Computed values

Calculations on HfCl4 [P2/c] with rVV10 yield a conventional cell volume (Z = 2) of 267.2 Å³.
Calculations on PaNCl [#59] with r²SCAN+rVV10 yield a unit cell volume (Z = 2) of 135.5 Å³ and a volume per atom of 22.58 Å³.
With r²SCAN+rVV10, we obtain for Ca₆Tl₅F₂ [#139] a cell volume of 644.8 Å³ and a number of formula units Z of 2.
With r2SCAN, we obtain for Ba₂AgAu₆ [#5] a unit cell volume of 2210 Å³, a number of formula units Z of 10 and a volume per atom of 24.55 Å³.
Calculations on BaRu₂Al₉ [#191] with r2SCAN yield a cell volume V of 231.8 Å³ and a number of formula units Z of 1.
With PET-MAD-S 1.6 (machine-learned potential), we obtain for AgRhAl₄Cu₄ [#83] a unit cell volume of 131.7 Å³ and a number of formula units Z of 1.
Calculations on LaMnSi₃ [#107] with WC yield a cell volume (10 atoms) of 172.0 Å³.
With PET-MAD-S 1.6 (machine-learned potential), we obtain for D023-ZrGa₃ a volume of the conventional unit cell (Z = 4) of 273.4 Å³ and a volume per atom of 17.09 Å³.
Calculations on La₄AgAl [#123] with r²SCAN+SOC yield a unit-cell volume (6 atoms) of 182.1 Å³.
Calculations on Sc₆AgZn₃ [#11] with r2SCAN yield a unit cell volume (20 atoms) of 401.2 Å³.
Calculations on CaPbTi₂O₆ [#107] with MACE-MPA-0 (machine-learned potential) yield a volume of the conventional unit cell (Z = 2) of 272.4 Å³.
With r2SCAN, we obtain for Au2In3 [P63/mmc] a unit cell volume of 231.7 Å³ and a number of formula units Z of 2.
With r²SCAN, at 300 K with vibrations, we obtain for topaz-OH (Al₂SiO₄(OH)₂) [#62] a unit cell volume of 361.2 Å³, a number of formula units Z of 4 and a volume per atom of 8.210 Å³.
Calculations on Y₃Mg₅ [#65] with r2SCAN yield a unit cell volume (16 atoms) of 423.8 Å³.
With PBE, we obtain for NaAlTe₂ [#140] a cell volume V (16 atoms) of 474.9 Å³ and a volume per atom of 29.68 Å³.
Calculations on BaSr₂Mg₃O₆ [#5] with PBEsol yield a unit cell volume (24 atoms) of 376.2 Å³.
With PBEsol, we obtain for InBiGaAlSb₄ [#82] a volume of the unit cell (Z = 2) of 537.7 Å³ and a volume per atom of 33.61 Å³.
With r2SCAN, we obtain for Li₆Cu₅CoO₁₂ [#12] a volume of the unit cell of 447.8 Å³, a number of atoms in the cell of 48 and a volume per atom of 9.330 Å³.
With PBEsol, we obtain for MgPbSeS [#1] (remark: doubtful: it relaxed to a cell whose proportions differ from the given one's by over 8%) a cell volume V (8 atoms) of 199.3 Å³.
With r²SCAN+rVV10, we obtain for Li2CoCl4 [Imma] a unit cell volume (Z = 4) of 534.0 Å³ and a volume per atom of 19.07 Å³.
Calculations on AcSb [#225] with r²SCAN+rVV10 yield a cell volume V of 310.6 Å³ and a number of formula units Z of 4.
Calculations on HfZr₂N₃ [#164] with r2SCAN yield a cell volume V of 71.44 Å³, a number of formula units Z of 1 and a volume per atom of 11.91 Å³.
With r2SCAN, we obtain for Cs2TiBr4I2 [Immm] a volume of the conventional unit cell (18 atoms) of 689.3 Å³.
With MACE-MPA-0 (machine-learned potential), we obtain for L1₀-ordered AuAg a volume of the conventional unit cell of 35.94 Å³ and a number of formula units Z of 1.